At the r2SCAN+rVV10 level, Cs2KLuCl6 in Fm-3m, No. 225 shows a highest-frequency Cl NQR line of 2.88 MHz.
At the DFT-r2SCAN level, Ba2ZnPtO6 in Fm-3m shows a highest-frequency O NQR line of 2.38 MHz.